First-principles data

- PScSe$_4$ [C2/m]: r2SCAN+SOC valence-band spin splitting Δ$_v$ 0.00 meV, k-linear spin-splitting coefficient of the valence band 0.00 eV Å, conduction-band spin splitting Δ$_c$ 0.00 meV, spin-splitting strength α in the conduction band 0.00 eV Å
- C$_2$H$_7$IN$_6$ [Pna2$_1$]: r2SCAN+SOC valence-band spin splitting Δ$_v$ 17 meV, k-linear spin-splitting coefficient of the valence band 0.13 eV Å, conduction-band spin splitting Δ$_c$ 0.00 meV
- thallous molybdate [C2]: r2SCAN+SOC valence-band spin splitting Δ$_v$ 0.00 meV, conduction-band spin splitting Δ$_c$ 100 meV
- NH4MgPO4·6H2O [Pmn21]: r2SCAN+SOC valence-band spin splitting Δ$_v$ 3 meV, conduction-band spin splitting Δ$_c$ 0.00 meV